Calculated properties

1. Cu2AgNi3O6 (No. 12): SevenNet-l3i5 (machine-learned potential) (remark: doubtful: the cell and its end members may not have kept one structure) energy of mixing from CuNiO2 and AgNiO2 in the C2/m structure 32.05 meV/atom